DFT results

When Ga2GeO5 (Pnnm) is measured, the density is 4.98 g/cm³.
Task: estimate the derived from the RPA on the volume (on r2SCAN's orbitals) result for Ga2GeO5 [Pnnm, orthorhombic].
Answer: ρ_RPA 4.95 g cm⁻³

Experiment gives NaSbS2 (β, NaCl type, high-temperature modification, Fm-3m) a density of 3.6 g/cm³ (X-ray density).
Task: estimate the derived from the RPA on the volume (on PBEsol's orbitals) result for monoclinic NaSbS2 [C2/c, monoclinic].
Answer: ρ_RPA 3.65 g cm⁻³